DFT results

Ti₄CoSb₂ (No. 140) | PBE | magnetic moment per formula unit: 0.00 μB
Mo2O5 (P-1) | HSE06 | magnetic moment per formula unit: 0.00 μB
PtNi3 (Cmmm) | PW91 | magnetic moment per formula unit: 2.3 μB
Ru₃CoSi₆ (No. 116) | PBE | magnetic moment per formula unit: 0.00 μB
KMnVBr6 (C2/c) | r2SCAN+U+rVV10 | magnetic moment per formula unit: 7.00 μB
CsCuCrF₆ (No. 15) | PBE+U | magnetic moment per formula unit: 0.00 μB
Sc₈In₂Ga (No. 71) | r2SCAN | magnetic moment per formula unit: 4.91 μB
Pt₅Ni (No. 6) | PBEsol (remark: another spin order may be lower) | magnetic moment per formula unit: 1.88 μB
ZnBeO2 (I-42d) | r2SCAN | magnetic moment per formula unit: 0.00 μB
SrTi(BO3)2 (R-3) | r2SCAN | magnetic moment per formula unit: 0.00 μB
CrAuAl₂ (No. 164) | r2SCAN (remark: the magnetic order is undecided) | magnetic moment per formula unit: 0.00 μB
CsRh₂P₂ (No. 139) | r2SCAN | magnetic moment per formula unit: 0.00 μB
BaGa₂SiSe₆ (No. 1) | PBE | magnetic moment per formula unit: 0.00 μB
Mg12HfV4O18 (P2/m) | r2SCANh | magnetic moment per formula unit: 0.00 μB
MgSb₂O₆ (No. 162) | r2SCAN | magnetic moment per formula unit: 0.00 μB
PrB3O6 (C2/c) | r2SCAN+rVV10 (remark: 4f moments left out) | magnetic moment per formula unit: 0.00 μB
FrFeMo2O8 (P-3) | r2SCAN+U | magnetic moment per formula unit: 0.00 μB
V₃Co₂PN (No. 156) | r2SCAN (remark: the magnetic order is undecided) | magnetic moment per formula unit: 3.83 μB
YNi3Pt2 (P6/mmm) | r2SCAN | magnetic moment per formula unit: 1.9 μB
XeBr₂ (No. 51) | r2SCAN+rVV10 | magnetic moment per formula unit: 0.00 μB
LiNpHfS₄ (No. 74) | r2SCAN | magnetic moment per formula unit: 4.00 μB
MnWSb₂ (No. 164) | RPBE (remark: another spin order may be lower) | magnetic moment per formula unit: 3.19 μB
LiFeMoI₆ (No. 149) | r2SCAN+U+rVV10 | magnetic moment per formula unit: 0.00 μB
Re₂Os₂Pt (No. 166) | r2SCAN | magnetic moment per formula unit: 0.00 μB